When orthorhombic Cs$_{2}$MoO$_{4}$ is calculated with r2SCAN, the nearest-neighbour Mo–O distance is 1.77 Å and the nearest-neighbour Cs–O distance is 2.98 Å. When MnFe$_{2}$Sn (#225) is calculated with r2SCAN (remark: not the ground state; doubtful), the elastic stiffness constant C$_{11}$ is -30.75 GPa, the elastic stiffness constant C$_{12}$ is 191.7 GPa and the elastic stiffness constant C$_{44}$ is -85.10 GPa. When rocksalt YSe (#225) (+1.6% uniaxial deformation along [001], cell otherwise fixed) is calculated with HSE06, the near-Fermi-level density of states (DOS, window half-width ≈ 0.2 eV) is 0.454 states/eV per atom, the mean Fermi velocity ⟨v$_{F}$⟩ is 9.178 10⁵ m/s, the strain energy E$_{s}$ is 3.455 meV per atom and the uniaxial stress (tension positive) is 2.924 GPa. We ran r²SCAN+rVV10 on CsRbUSe$_{3}$ (#15) and found that its mean Bader effective charge Q$_{B}$ of Cs is 0.81 e, its mean Bader effective charge Q$_{B}$ of Rb is 0.80 e, its mean Bader effective charge Q$_{B}$ of U is 1.92 e and its mean Bader effective charge Q$_{B}$ of Se is -1.18 e.